Calculated properties

Within r²SCAN, CaMg$_{9}$Ag$_{3}$ (C2/m) is found to have an average net Bader charge per Ca atom of 1.33 e, an average net Bader charge per Mg atom of 0.99 e and an average net Bader charge per Ag atom of -3.41 e.

Within r²SCAN, Ba$_{2}$ZnIn$_{3}$ (Cm) is found to have a Drude plasma frequency of 2.92 eV, a Fermi velocity v$_{F}$ (rms) of 4.84 ×10⁵ m/s, a product of resistivity and mean free path of 29.7 ×10⁻¹⁶ Ω m², a smallest principal plasma frequency of 2.67 eV, a maximum plasma frequency of 3.29 eV and a ρλ along the most favorable axis of 23.4 ×10⁻¹⁶ Ω m².

Within r²SCAN, a randomly mixed alloy of VPt$_{1.5}$Al$_{1.5}$ (I4/mmm) is found to have a cell volume per atom of 14.8 Å³/atom.

Within r2SCAN+rVV10 with HSE06 band edges, tetragonal MgF$_{2}$(110) covered by CaF2-type NiSi$_{2}$(110) (remark: this method failed a lab check: a barrier's change between two metals on one substrate) is found to have an E$_{c}$ − E$_{F}$ at the interface of 2.70 eV and an E$_{F}$ − E$_{v}$ at the interface of 6.93 eV.

AgZnIrF6 (P-31c) was studied in r²SCAN, where its nearest-neighbour Ir–F distance equals 2.02 Å, its nearest-neighbour Zn–F distance equals 2.04 Å and its nearest-neighbour Ag–F distance equals 2.44 Å.

Hf$_{3}$VMn$_{8}$ (Cm) was studied in r²SCAN, where its magnetic moment per atom equals 0.37 μ_B/atom.

Sc$_{2}$Pt$_{2}$In (Immm) was studied in r²SCAN, where its theoretical E$_{gap}$ equals 0.00 eV.

Within r²SCAN, neutral V$_{Y}$ in YAg$_{2}$ (I4/mmm) (Y-rich) is found to have an energy of formation of 2.69 eV.

Gd4PdO7 (C2/m) was studied in HSE, where its theoretical E$_{gap}$ equals 2.34 eV.

La$_{2}$RuAg (P2/m) was studied in r²SCAN, where its imaginary dielectric function ε$_{2}$ (interband only) at 3 eV equals 15 and its imaginary dielectric function ε$_{2}$ (interband only) at 5 eV equals 6.9.

LaIr$_{2}$Ga$_{2}$ (I4/mmm) was studied in MACE-MPA-0 (machine-learned potential), where its cell volume per atom equals 19.2 Å³/atom.

LiMnAs (P4/nmm) was studied in r²SCAN, where its mean-field transition temperature T$_{MF}$ equals 1090 K, its θ$_{CW}$ equals -2200 K, its magnon bandwidth equals 123 meV and its velocity of the slowest spin waves equals 9.9 km/s.

When Cu2O (Pn-3m) is measured, the formation enthalpy is -170 kJ/mol, or -0.587 eV/atom (298 K). Cu2O (Cmcm) was studied in r²SCAN, where its formation energy per atom equals -0.39 eV/atom.

C$_{5}$H$_{5}$NO$_{5}$S (P2$_{1}$2$_{1}$2$_{1}$) was studied in r2SCAN+rVV10, where its C 2p PDOS per atom integrated over occupied states equals 2.5, its DOS-weighted average of E − E$_{VBM}$ over occupied C 2p states equals -5.23 eV, its H 1s PDOS per atom integrated over occupied states equals 0.7, its DOS-weighted average of E − E$_{VBM}$ over occupied H 1s states equals -5.40 eV, its O 2p PDOS per atom integrated over occupied states equals 4.6 and its DOS-weighted average of E − E$_{VBM}$ over occupied O 2p states equals -3.38 eV.

NaCoPaO4 (Imma) was studied in r2SCAN+U, where its O 2p PDOS per atom integrated over occupied states equals 4.8 and its DOS-weighted average of E − E$_{VBM}$ over occupied O 2p states equals -2.45 eV.

Pb$_{As}$ in SrPd$_{2}$SnAs (Cmme) (1 in 6) was studied in AM05 (remark: doubtful: it includes the strain energy of another functional's geometry), where its substitution energy E$_{sub}$ equals 0.93 eV.

Within r²SCAN, SrPd$_{6}$Bi$_{4}$ (P$\bar{6}$m2) is found to have a Pd 4d PDOS per atom integrated over occupied states of 9.4, a centre of gravity of the occupied Pd 4d states with respect to the Fermi energy of -2.91 eV, a Bi 6s PDOS per atom integrated over occupied states of 1.7, a centre of gravity of the occupied Bi 6s states with respect to the Fermi energy of -11.44 eV, a Bi 6p PDOS per atom integrated over occupied states of 3.4 and a centre of gravity of the occupied Bi 6p states with respect to the Fermi energy of -3.48 eV.

Within r2SCAN with HSE06 band edges, Mg$_{Ga}$ in SrGa$_{2}$Ge$_{2}$O$_{8}$ (P2$_{1}$/c) (site 4e at 0.43 0.08 0.73, in the growth that favours it most) is found to have a defect formation energy of the 0 charge state for E$_{F}$ at the valence band edge of 1.99 eV and a defect formation energy of the -1 charge state for E$_{F}$ at the valence band edge of 4.01 eV.

Within HSEsol, NaScSe$_{2}$ (P3m1) is found to have an effective mass of electrons of 0.93 mₑ.

NiPdZnGa (P4mm) was studied in r²SCAN, where its orbital-resolved DOS at E$_{F}$ for Ni 3d (eV⁻¹ per Ni atom) equals 0.59, its orbital-resolved DOS at E$_{F}$ for Pd 4d (eV⁻¹ per Pd atom) equals 0.27, its orbital-resolved DOS at E$_{F}$ for Zn 3d (eV⁻¹ per Zn atom) equals 0.009, its orbital-resolved DOS at E$_{F}$ for Ga 4s (eV⁻¹ per Ga atom) equals 0.064 and its orbital-resolved DOS at E$_{F}$ for Ga 4p (eV⁻¹ per Ga atom) equals 0.31.

Within r2SCAN+rVV10 shifted to the HSE06 gap, K2MnHf3S8 (R3m) is found to have an index of refraction at 589 nm for light polarized perpendicular to the c-axis of 2.69 and an index of refraction for c-polarized light (589 nm) of 2.23.

CdMgSSe (R3m) (-1.5% biaxial strain in the (0001) plane) was studied in GGA-PBEsol, where its frequency of the lowest Γ-point optical mode (negative values denote imaginary frequencies) equals 29.34 cm-1.

AgZn$_{2}$(PO$_{4}$)$_{2}$ (I4cm) was studied in HSE, where its theoretical E$_{gap}$ equals 2.18 eV.

Experimentally, InS (Pnnm) has a density of 5.18 g/cm³. Within r2SCAN+rVV10, indium monosulfide (R$\bar{3}$m) is found to have an energy above the convex hull of 18 meV atom⁻¹, a cohesive energy of 3.55 eV/atom and a ρ of 4.61 g cm⁻³.